Simulation summary

trigonal AgBiSe<sub>2</sub> (silver bismuth selenide) [P-3m1, no. 164] | r2SCAN shifted to the HSE06 gap+SOC | calculated absorption onset energy minus bandgap: 0.56 eV | direct-transition absorption onset at α = 10 × 10⁴ cm⁻¹: 1.18 eV | coefficient of direct absorption for 589 nm light: 64 per μm | η<sub>max</sub> of an ideal 0.5 μm thick solar cell (direct transitions only): 9.6 %
triclinic C<sub>18</sub>H<sub>14</sub>N<sub>4</sub>O<sub>2</sub>S [P-1, no. 2] | r2SCAN+rVV10 shifted to the HSE06 gap | calculated absorption onset energy minus bandgap: 0.02 eV | direct-transition absorption onset at α = 10 × 10⁴ cm⁻¹: 3.04 eV | coefficient of direct absorption for 589 nm light: 0.00 per μm | η<sub>max</sub> of an ideal 0.5 μm thick solar cell (direct transitions only): 15.3 %
monoclinic V<sub>6</sub>SrO<sub>11</sub> [Cc, no. 9] | r2SCAN+U shifted to the HSE06 gap | calculated absorption onset energy minus bandgap: 0.03 eV | direct-transition absorption onset at α = 10 × 10⁴ cm⁻¹: 1.68 eV | coefficient of direct absorption for 589 nm light: 25 per μm | η<sub>max</sub> of an ideal 0.5 μm thick solar cell (direct transitions only): 30.9 %
SrLaAgSe3 [Cmcm] | r2SCAN+rVV10 shifted to the HSE06 gap | calculated absorption onset energy minus bandgap: 0.46 eV | direct-transition absorption onset at α = 10 × 10⁴ cm⁻¹: 3.38 eV | coefficient of direct absorption for 589 nm light: 0.00 per μm | η<sub>max</sub> of an ideal 0.5 μm thick solar cell (direct transitions only): 7.0 %
orthorhombic PdCsH [Cmcm, no. 63] | r2SCAN+rVV10 shifted to the HSE06 gap | calculated absorption onset energy minus bandgap: 0.03 eV | direct-transition absorption onset at α = 10 × 10⁴ cm⁻¹: 2.55 eV | coefficient of direct absorption for 589 nm light: 0.00 per μm | η<sub>max</sub> of an ideal 0.5 μm thick solar cell (direct transitions only): 17.8 %
orthorhombic Tl<sub>3</sub>At<sub>2</sub>Br [Immm, no. 71] | r2SCAN+rVV10 shifted to the HSE06 gap | calculated absorption onset energy minus bandgap: 0.10 eV | direct-transition absorption onset at α = 10 × 10⁴ cm⁻¹: 3.03 eV | coefficient of direct absorption for 589 nm light: 0.00 per μm | η<sub>max</sub> of an ideal 0.5 μm thick solar cell (direct transitions only): 15.5 %
SrCaAg2P2 [P-3m1] | r2SCAN shifted to the HSE06 gap | calculated absorption onset energy minus bandgap: 0.08 eV | direct-transition absorption onset at α = 10 × 10⁴ cm⁻¹: 2.21 eV | coefficient of direct absorption for 589 nm light: 8.1 per μm | η<sub>max</sub> of an ideal 0.5 μm thick solar cell (direct transitions only): 25.7 %
tetragonal Re<sub>2</sub>Cs<sub>3</sub>OCl<sub>10</sub> [I4/mmm, no. 139] | r2SCAN+rVV10 shifted to the HSE06 gap | calculated absorption onset energy minus bandgap: 0.43 eV | direct-transition absorption onset at α = 10 × 10⁴ cm⁻¹: 1.78 eV | coefficient of direct absorption for 589 nm light: 0.13 per μm | η<sub>max</sub> of an ideal 0.5 μm thick solar cell (direct transitions only): 8.8 %
rhombohedral BeK<sub>2</sub>Cs<sub>2</sub>As<sub>2</sub> [R-3m, no. 166] | r2SCAN+rVV10 shifted to the HSE06 gap | calculated absorption onset energy minus bandgap: 0.66 eV | direct-transition absorption onset at α = 10 × 10⁴ cm⁻¹: 2.67 eV | coefficient of direct absorption for 589 nm light: 0.14 per μm | η<sub>max</sub> of an ideal 0.5 μm thick solar cell (direct transitions only): 11.6 %
Pr5Si3N9 [Cmce] | r2SCAN shifted to the HSE06 gap (remark: 4f levels left out) | calculated absorption onset energy minus bandgap: 0.32 eV | direct-transition absorption onset at α = 10 × 10⁴ cm⁻¹: 3.40 eV | coefficient of direct absorption for 589 nm light: 0.00 per μm | η<sub>max</sub> of an ideal 0.5 μm thick solar cell (direct transitions only): 4.7 %
Tl2Sc2PaSe6 [C2/m] | r2SCAN+rVV10 shifted to the HSE06 gap | calculated absorption onset energy minus bandgap: 0.01 eV | direct-transition absorption onset at α = 10 × 10⁴ cm⁻¹: 3.84 eV | coefficient of direct absorption for 589 nm light: 5.1 per μm | η<sub>max</sub> of an ideal 0.5 μm thick solar cell (direct transitions only): 20.1 %
rhombohedral UNa<sub>2</sub>KF<sub>6</sub> [R3, no. 146] | r2SCAN+U shifted to the HSE06 gap | calculated absorption onset energy minus bandgap: 1.38 eV | direct-transition absorption onset at α = 10 × 10⁴ cm⁻¹: 4.16 eV | coefficient of direct absorption for 589 nm light: 0.00 per μm | η<sub>max</sub> of an ideal 0.5 μm thick solar cell (direct transitions only): 4.2 %
monoclinic Bi<sub>2</sub>TbTl<sub>3</sub>Se<sub>6</sub> [C2/m, no. 12] | r2SCAN+rVV10 shifted to the HSE06 gap (remark: 4f levels left out) | calculated absorption onset energy minus bandgap: 0.67 eV | direct-transition absorption onset at α = 10 × 10⁴ cm⁻¹: 2.21 eV | coefficient of direct absorption for 589 nm light: 7.7 per μm | η<sub>max</sub> of an ideal 0.5 μm thick solar cell (direct transitions only): 14.7 %
rhombohedral PbTlTeI [R3m, no. 160] | r2SCAN shifted to the HSE06 gap+SOC | calculated absorption onset energy minus bandgap: 0.18 eV | direct-transition absorption onset at α = 10 × 10⁴ cm⁻¹: 1.77 eV | coefficient of direct absorption for 589 nm light: 20 per μm | η<sub>max</sub> of an ideal 0.5 μm thick solar cell (direct transitions only): 23.9 %
CsCeGeSe4 [P21] | r2SCAN+rVV10 shifted to the HSE06 gap | calculated absorption onset energy minus bandgap: 0.16 eV | direct-transition absorption onset at α = 10 × 10⁴ cm⁻¹: 4.15 eV | coefficient of direct absorption for 589 nm light: 0.00 per μm | η<sub>max</sub> of an ideal 0.5 μm thick solar cell (direct transitions only): 5.4 %
tetragonal SnMgTl<sub>2</sub>S<sub>4</sub> [I-42m, no. 121] | r2SCAN+rVV10 shifted to the HSE06 gap | calculated absorption onset energy minus bandgap: 1.33 eV | direct-transition absorption onset at α = 10 × 10⁴ cm⁻¹: 3.10 eV | coefficient of direct absorption for 589 nm light: 0.071 per μm | η<sub>max</sub> of an ideal 0.5 μm thick solar cell (direct transitions only): 5.7 %